DFT results

Mn3Pt12Sn (P4/mmm) by r2SCAN + SOC -> magnetic anisotropy ΔE 0.35 meV per magnetic atom, hardness parameter κ 1.40, theoretical limit of the magnetic energy product (BH)_max 89 kJ/m³, spin magnetization 0.67 T
TiCoPdZn (P4mm) by r2SCAN + SOC -> magnetic anisotropy ΔE -0.034 meV per magnetic atom, spin magnetization 0.22 T
Mo3Cr4 (I4/mmm) by r2SCAN + SOC -> magnetic anisotropy ΔE -0.034 meV per magnetic atom